- Cu3Au-type MnZn3: r²SCAN+DMFT at 600 K with a fixed double counting magnetic ions' share of the states at the poorer edge of the gap by DMFT, taken as 0 if there is no gap or a wide band sets it 0.00 %, mean lasting moment of the Mn atoms by DMFT 2.17 μB
- Na14Cd2O9 (P-3), interstitial O: r²SCAN with HSE06 band edges emission width at 300 K (electron capture at charge +1) 0.48 eV
- CeNiSn (Pnma): r²SCAN theoretical band gap 0.0 eV
- NiRhF6 (R-3), temp. 300 K: r²SCAN+U median free path (heat carriers) 32 nm, median speed (heat carriers) 3.1 km/s, median lifetime (heat carriers) 10 ps
- Hf2V3Ga (R-3m): r²SCAN mean spins with what they induce (V) 1.33 μB
- Cs2LiPO4 (Cmc21): r²SCAN rms displacement at 298 K (Cs, a) 0.114 Å, rms displacement at 298 K (Cs, b) 0.140 Å, rms displacement at 298 K (Cs, c) 0.138 Å, rms displacement at 298 K (Li, a) 0.115 Å, rms displacement at 298 K (Li, b) 0.136 Å, rms displacement at 298 K (Li, c) 0.119 Å
- (10-11) Nb6Zn7 surface (R-3m), top layer Nb, then 2 Zn: r²SCAN work function 4.2 eV
- PrNiIn (P-62m): r²SCAN nearest neighbours (Ni–In) 2.71 Å, nearest neighbours (Pr–Ni) 3.02 Å